Within PBEsol, ThSi2-type yttrium disilicide is found to have an E_form of -0.63 eV per atom. Within r2SCAN+rVV10, LiCuS (space group P6₃/mmc) is found to have an E_form of -0.79 eV per atom. As measured, CsIO3 (phase not stated) has a formation enthalpy of -526.3 kJ/mol (298 K). Within r2SCAN+rVV10, cesium iodate (CsIO₃) (space group I4̄3m) is found to have an E_form of -1.09 eV per atom. Within rev-vdW-DF2, Sr2Bi2IBr (space group P4/nmm) is found to have an E_form of -1.32 eV per atom.